{"formula": "Cu3Pd4O12", "sg": "Im-3", "xc": "r2SCAN", "E above hull [meV atom⁻¹]": 69, "cohesion energy [eV/atom]": 3.74, "density of states at the Fermi energy [per eV per atom]": 0.38, "γ_bare [mJ/(mol K²)]": 17.3, "density [g/cm3]": 6.68}
{"formula": "Mo2GaC MAX phase", "sg": "P63/mmc", "xc": "PBEsol+DMFT", "Sommerfeld coefficient γ [mJ/(mol K²)]": 5.832}
{"formula": "ZnGa4", "sg": "I4/mmm", "xc": "a learned potential, harmonic, at constant volume, without any electrons' part, on a structure that the potential relaxed and DFT didn't", "harmonic vibrational heat capacity at T = 298 K using a machine-learning force field (MLFF) [J/(mol K)]": 121.5}
{"formula": "VCo5", "sg": "Cmmm", "xc": "r2SCAN", "E above hull [meV atom⁻¹]": 55, "cohesion energy [eV/atom]": 4.71, "density of states at the Fermi energy [per eV per atom]": 0.76, "γ_bare [mJ/(mol K²)]": 10.74, "density [g/cm3]": 8.66}
{"formula": "W2N", "sg": "P6_3/mmc", "xc": "r2SCAN", "vibrational entropy at 50 K [J/(mol K)]": 4.8, "vibrational entropy at 100 K [J/(mol K)]": 20.4, "vibrational entropy at 200 K [J/(mol K)]": 50.1, "vibrational entropy at 298 K [J/(mol K)]": 73.2, "vibrational entropy at 600 K [J/(mol K)]": 120.3, "vibrational entropy at 1000 K [J/(mol K)]": 157.2}
{"formula": "Sr2Rh3Sb", "sg": "P6_3/mmc", "xc": "r2SCAN", "E above hull [meV atom⁻¹]": 98, "cohesion energy [eV/atom]": 4.25, "density of states at the Fermi energy [per eV per atom]": 0.58, "γ_bare [mJ/(mol K²)]": 8.16, "density [g/cm3]": 8.20, "E_form (SOC) [eV/atom]": -0.504}
{"formula": "RePd2Co", "sg": "I4/mmm", "xc": "PBEsol+DMFT", "Sommerfeld coefficient γ [mJ/(mol K²)]": 9.184}
{"formula": "Co3Sn2 IMC", "xc": "r2SCAN", "ΔV/V on formation from the elements [%]": -12.1, "formation energy relative to the pure elements [kJ/mol]": 13.95, "signed distance to the convex hull of competing phases (negative if stable) [kJ/mol]": 18.5}
{"formula": "HgMnTiI6", "sg": "P312", "xc": "r2SCAN+U+rVV10", "E above hull [meV atom⁻¹]": 102, "density of states at the Fermi energy [per eV per atom]": 0.05, "γ_bare [mJ/(mol K²)]": 0.99, "density [g/cm3]": 5.71, "E_form (SOC) [eV/atom]": -0.647}
{"formula": "DyFe3B2", "sg": "P6/mmm", "case": "applied [11-20]–[0001] shear of +4.5%", "xc": "PBEsol+DMFT", "Sommerfeld coefficient γ [mJ/(mol K²)]": 28.170}
{"formula": "CoAg3Cu2", "sg": "P3m1", "case": "(11-20) surface, 4.1 Å film", "xc": "PBEsol+DMFT", "Sommerfeld coefficient γ [mJ/(mol K²)]": 30.582}
{"formula": "SrRhPdP2", "sg": "I-4m2", "xc": "r2SCAN", "E above hull [meV atom⁻¹]": 119, "cohesion energy [eV/atom]": 4.52, "density of states at the Fermi energy [per eV per atom]": 0.61, "γ_bare [mJ/(mol K²)]": 7.25, "density [g/cm3]": 7.00}
{"formula": "Hf2InN", "sg": "P6_3/mmc", "xc": "r2SCAN", "E above hull [meV atom⁻¹]": 0.0, "cohesion energy [eV/atom]": 6.11, "density of states at the Fermi energy [per eV per atom]": 0.36, "γ_bare [mJ/(mol K²)]": 3.40, "density [g/cm3]": 12.05, "E_form (SOC) [eV/atom]": -1.139}
{"formula": "MgHfPt2", "sg": "Fm-3m", "xc": "PET-OMAD-S (machine-learned potential)", "wavenumber of the lowest-lying optical phonon at the Brillouin zone centre (negative if imaginary) [1/cm]": 69.68, "direction-averaged CLTE at 300 K [10⁻⁶/K]": 10.86, "Grüneisen parameter at 300 K": 2.204, "Cp at 300 K [J/(mol K)]": 97.48, "entropy (298.15 K) [J/(mol K)]": 171.60}
{"formula": "Rb2NiO2", "sg": "I4/mmm", "xc": "r2SCAN+U", "heat capacity Cv at 50 K [J/(mol K)]": 50.0, "heat capacity Cv at 100 K [J/(mol K)]": 82.5, "heat capacity Cv at 200 K [J/(mol K)]": 102.0, "heat capacity Cv at 298 K [J/(mol K)]": 110.0, "heat capacity Cv at 600 K [J/(mol K)]": 119.5, "heat capacity Cv at 1000 K [J/(mol K)]": 122.5}
{"formula": "HfRuP", "sg": "P-62m", "xc": "r2SCAN, harmonic", "first phonon band gap edge ratio from r2SCAN (upper/lower, 1 when there is no gap)": 1.05, "r2SCAN ZPE [meV atom⁻¹]": 37.7, "vib. entropy (298 K, r2SCAN) [J/(mol K)]": 91.2}
{"formula": "BaFe2O4", "sg": "Cmc2_1", "xc": "r2SCAN+U", "vibrational entropy at 50 K [J/(mol K)]": 16.1, "vibrational entropy at 100 K [J/(mol K)]": 51.1, "vibrational entropy at 200 K [J/(mol K)]": 115.5, "vibrational entropy at 298 K [J/(mol K)]": 165.9, "vibrational entropy at 600 K [J/(mol K)]": 273.0, "vibrational entropy at 1000 K [J/(mol K)]": 358.4}
{"formula": "Ba4TeSe3", "sg": "Pmmm", "xc": "r2SCAN+rVV10", "vibrational entropy at 50 K [J/(mol K)]": 67.2, "vibrational entropy at 100 K [J/(mol K)]": 168.8, "vibrational entropy at 200 K [J/(mol K)]": 296.0, "vibrational entropy at 298 K [J/(mol K)]": 372.8, "vibrational entropy at 600 K [J/(mol K)]": 511.2, "vibrational entropy at 1000 K [J/(mol K)]": 612.8}
{"formula": "Pr2Zn3Ge6", "sg": "Cmcm", "xc": "r2SCAN", "E above hull [meV atom⁻¹]": 4, "density of states at the Fermi energy [per eV per atom]": 0.20, "γ_bare [mJ/(mol K²)]": 5.3, "density [g/cm3]": 6.92}
{"formula": "Pd2Al3 (Pd → Zn substitution at 4 of 8 Pd sites)", "xc": "r2SCAN", "ΔV/V on formation from the elements [%]": 5.78, "formation energy relative to the pure elements [eV/atom]": -0.3617, "signed distance to the convex hull of competing phases (negative if stable) [eV/atom]": 0.0447}
{"formula": "AgMn3(BO3)4", "sg": "R32", "xc": "r2SCAN+U", "E above hull [meV atom⁻¹]": 54, "density of states at the Fermi energy [per eV per atom]": 0.10, "γ_bare [mJ/(mol K²)]": 4.6, "density [g/cm3]": 4.39}
{"formula": "Ca2MgO3", "sg": "Pmn2_1", "xc": "PET-MAD, harmonic, on a structure that the potential relaxed and DFT didn't", "edge ratio ν_high/ν_low of the lowest-lying vibrational band gap predicted by an ML potential (1 for a gapless spectrum)": 1, "ZPE (MLIP) [meV atom⁻¹]": 60.1, "harmonic lattice entropy at 298 K from ML force field phonons [J/(mol K)]": 112.8}
{"formula": "ScInSe2", "sg": "R-3m", "xc": "r2SCAN+rVV10", "vibrational entropy at 50 K [J/(mol K)]": 32.0, "vibrational entropy at 100 K [J/(mol K)]": 73.6, "vibrational entropy at 200 K [J/(mol K)]": 132.4, "vibrational entropy at 298 K [J/(mol K)]": 170.0, "vibrational entropy at 600 K [J/(mol K)]": 238.4, "vibrational entropy at 1000 K [J/(mol K)]": 289.2}
{"formula": "Sc9Mg5Ni4", "sg": "P4/mmm", "xc": "r2SCAN", "E above hull [meV atom⁻¹]": 0.0, "cohesion energy [eV/atom]": 3.78, "density of states at the Fermi energy [per eV per atom]": 0.76, "γ_bare [mJ/(mol K²)]": 32.4, "density [g/cm3]": 3.49}
{"formula": "Sc4SnBiO", "sg": "Cmcm", "xc": "r2SCAN", "E above hull [meV atom⁻¹]": 85, "cohesion energy [eV/atom]": 4.89, "density of states at the Fermi energy [per eV per atom]": 0.57, "γ_bare [mJ/(mol K²)]": 9.38, "density [g/cm3]": 6.02, "E_form (SOC) [eV/atom]": -1.378}
{"formula": "Ti2AuGa", "sg": "Cmmm", "xc": "r2SCAN", "E above hull [meV atom⁻¹]": 9, "cohesion energy [eV/atom]": 4.40, "density of states at the Fermi energy [per eV per atom]": 0.53, "γ_bare [mJ/(mol K²)]": 5.00, "density [g/cm3]": 9.23, "E_form (SOC) [eV/atom]": -0.518}
{"formula": "BaCu2Ga", "sg": "R-3m", "xc": "r2SCAN", "vibrational entropy at 50 K [J/(mol K)]": 28.0, "vibrational entropy at 100 K [J/(mol K)]": 71.2, "vibrational entropy at 200 K [J/(mol K)]": 130.4, "vibrational entropy at 298 K [J/(mol K)]": 168.4, "vibrational entropy at 600 K [J/(mol K)]": 236.8, "vibrational entropy at 1000 K [J/(mol K)]": 287.6}
{"formula": "glassy HfO2-Ta2O5 (molar ratio 71.8:28.2)", "xc": "r2SCAN+rVV10", "remark": "a learned potential made the glass", "vibrational entropy (300 K) [k_B per atom]": 2.47, "energy of zero-point motion [meV atom⁻¹]": 69.7}
{"formula": "SnPdTe3Se", "sg": "P3m1", "case": "+0.75% biaxial strain in the (0001) plane", "xc": "PBEsol+DMFT", "Sommerfeld coefficient γ [mJ/(mol K²)]": 5.574}
{"formula": "Ca3Pd3Cu2", "sg": "Cmcm", "xc": "r2SCAN", "E above hull [meV atom⁻¹]": 74, "cohesion energy [eV/atom]": 3.76, "density of states at the Fermi energy [per eV per atom]": 0.35, "γ_bare [mJ/(mol K²)]": 6.56, "density [g/cm3]": 5.81}
{"formula": "Co3PtNi2", "sg": "P2/m", "case": "uniaxial strain ∥ [010]: +2.25%", "xc": "PBEsol+DMFT", "Sommerfeld coefficient γ [mJ/(mol K²)]": 112.74}
{"formula": "CuGa2 with Pt on 1 of 7 Cu sites and In on 3 of 14 Ga sites", "xc": "r2SCAN", "ΔV/V on formation from the elements [%]": -7.34, "formation energy relative to the pure elements [eV/atom]": -0.117, "signed distance to the convex hull of competing phases (negative if stable) [eV/atom]": 0.035}